Simulation summary

SnZr$_3$O$_8$ (P$\bar{4}$3m, #215), Co in an interstitial position; the study of a defect (r²SCAN, against HSE06's band edges); ΔE$_f$ of the defect at midgap under optimal growth conditions for its formation 2.39 eV; interstitial E$_f$ at E$_F$ = E$_g$/2 (elemental chemical potential) 2.39 eV
K$_3$GePo$_3$ (C2/c, #15), H in an interstitial position; the study of a defect (r²SCAN+rVV10, against HSE06's band edges); ΔE$_f$ of the defect at midgap under optimal growth conditions for its formation 1.48 eV; ΔE$_{form}$(H_i, q = +1) at the VBM 0.82 eV
SrCa2WN4 (Pbca), Na on Ca's site; the study of a defect (r²SCAN, against HSE06's band edges, with one trapped carrier's self-interaction removed); ΔE$_f$ of the defect at midgap under optimal growth conditions for its formation 0.58 eV
Ca2SnTe3 (P-3m1), interstitial H; the study of a defect (r²SCAN, against HSE06's band edges); ΔE$_f$ of the defect at midgap under optimal growth conditions for its formation 1.56 eV
Ag2(ClO4)(SCN) (C2/c), interstitial Zn; the study of a defect (r²SCAN, against HSE06's band edges); ΔE$_f$ of the defect at midgap under optimal growth conditions for its formation 4.19 eV; interstitial E$_f$ at E$_F$ = E$_g$/2 (elemental chemical potential) 1.26 eV
Hg$_2$AgBS$_4$ (Pmn2$_1$, #31), Li replacing Hg; the study of a defect (r²SCAN, against HSE06's band edges); ΔE$_f$ of the defect at midgap under optimal growth conditions for its formation 0.11 eV; mid-gap defect formation energy minimised over sites and allowed chemical potentials 0.11 eV
InRbTe$_2$ (I4/mcm, #140), vacancy on the Te sublattice; the study of a defect (r²SCAN+rVV10, against HSE06's band edges); ΔE$_f$ of the defect at midgap under optimal growth conditions for its formation 1.24 eV
MgTi3V2Si2O16 (C2/m), interstitial H; the study of a defect (r²SCAN, against HSE06's band edges, with one trapped carrier's self-interaction removed); ΔE$_f$ of the defect at midgap under optimal growth conditions for its formation -0.40 eV
NiSi$_{64}$ (R$\bar{3}$m, #166), H in an interstitial position; the study of a defect (r²SCAN, against HSE06's band edges); ΔE$_f$ of the defect at midgap under optimal growth conditions for its formation 1.71 eV